Computed values

[r²SCAN] β-molybdenum digermanide in I4/mmm, Ge/Mo site exchange, charge: 0: total energy change on exchanging the positions of two nearby atoms = 4.57 eV
[r²SCAN] zirconium titanium indium nitride Zr2TiInN in P4/mmm, (110) facet, outermost layer 2 Zr, subsurface TiInN: work function Φ = 3.38 eV
[HSE] Cs2BeO2 in C2/m: calculated band gap = 3.83 eV
[r²SCAN] Ba2Zn2O2TeSe in P3m1: wavenumber of the most intense infrared band = 279 cm⁻¹, IIR of the strongest band = 1601 km/mol, total IR intensity = 3464 km/mol, highest longitudinal-optic (LO) polar mode frequency = 586 cm⁻¹
[r²SCAN] ScPt2Sn in Fm-3m: volume-normalised absorption cross-section of a small spherical particle in water over 400–700 nm = 25 μm²/μm³, volume-normalised absorption cross-section of a small spherical particle in water over 700–1350 nm = 3.9 μm²/μm³
[r²SCAN] cubic Laves phase LaAl2 in Fd-3m: R at λ = 450 nm = 59 %, R at λ = 550 nm = 63 %, R at λ = 633 nm = 57 %, R at λ = 650 nm = 58 %
[r2SCAN+rVV10] barium yttrium magnesium selenide Ba3Y3MgSe8 in R-3m: Fermi-level density of states = 0.21 per eV per atom
[r²SCAN] calcium palladium copper nitride Ca2PdCuN in P4/mmm (remark: metallic, and in good metals electrons carry most of the heat): Pugh's ductility index (B/G) = 1.76, longitudinal acoustic velocity = 5.37 km/s, S-wave velocity VS = 3.05 km/s, mean acoustic wave velocity = 3.40 km/s, Debye temperature θD = 387 K, κ_min = 0.94 W m-1 K-1